r2SCAN meta-GGA predicts that MgFeAs (P4/nmm) has a sunlight absorbed by an opaque piece of 58 %, a daylight through a 10 nm film of 27 %, a width of hyperbolic range of 0.00 eV and a mean interband ε2 from 800 to 2500 nm of 8.2.
r2SCAN meta-GGA predicts that CePtIn4 (Cmcm) has a sizes of spin moments (with spin-orbit coupling, Ce) of 1.04 μB.
HSE06 hybrid DFT gives ordered Sn0.75Ge0.25S2 (C2) (remark: doubtful: it includes the strain energy of another functional's geometry) an energy of mixing from GeS2 and SnS2 in the I-42d structure of -1.495 meV/atom.
r2SCAN meta-GGA gives Sr2ZnHfS5 (Cmc21) a highest polar longitudinal frequency of 362 cm-1.
r2SCAN+rVV10 shifted to the HSE06 gap predicts that Ba3SiS5 (I4/mcm) has a refractive index at long wavelengths of 2.21, an electronic permittivity of 4.89, a refractive index at 589 nm of 2.30, a birefringence at long wavelengths of 0.004, a birefringence at 589 nm of 0.005 and a Abbe number of 20.
HSE06+SOC gives mobile electrons in KC3O5N4H (P-1) (remark: The electrons are so heavy that they may hop rather than move in bands, which the calculation assumes) a Seebeck coefficient at 600 K (doping 1e+18 per cm³) of -786 μV/K, a Seebeck coefficient at 600 K (doping 1e+19 per cm³) of -588 μV/K, a Seebeck coefficient at 600 K (doping 1e+20 per cm³) of -389 μV/K and a Seebeck coefficient at 600 K (doping 1e+21 per cm³) of -186 μV/K.
r2SCAN+rVV10 predicts that Ba4BiSbO (Cmcm) has a shear modulus of 21.8 GPa, a Young's modulus of 54.6 GPa, a Poisson ratio of 0.25, a density of 5.83 g/cm³, a hydrostatic bulk modulus of 36.5 GPa and a universal anisotropy index of 0.17.
r2SCAN+rVV10 predicts that CsAlSi (P4/nmm) has a reflectance (450 nm) of 48 %, a reflectance (550 nm) of 39 %, a reflectance (633 nm) of 36 % and a reflectance (650 nm) of 35 %.
r2SCAN meta-GGA gives Y3Pd5Al (Imma) a reflectance (450 nm) of 44 %, a reflectance (550 nm) of 51 %, a reflectance (633 nm) of 56 % and a reflectance (650 nm) of 57 %.
r2SCAN meta-GGA predicts that davemaoite (calcium metasilicate) (Pm-3m) (uniaxially strained by -3% along [001]) has a hole mass (harmonic mean over directions) of 0.892 m_e, an energy relative to the unstrained cell of 8.351 meV/atom and a uniaxial stress, positive in tension of -9.858 GPa.
r2SCAN+rVV10 predicts that Ca(N3)2·2H2O (P21/c) has a bulk over shear modulus of 2.18, a longitudinal sound speed of 5.88 km/s, a transverse sound speed of 3.14 km/s, a mean sound speed of 3.51 km/s, a Debye temperature of 487 K and a minimum lattice thermal conductivity of 1.5 W/(m K).
r2SCAN with HSE06 band edges predicts that Cl on O's site in Sc2In4O9 (P-3c1) (site 12g at 0.04 0.36 0.92) (remark: further charges may be stable) has a transition level above valence band (+1/0) of 3.99 eV and a transition level below conduction band (+1/0) of 0.02 eV.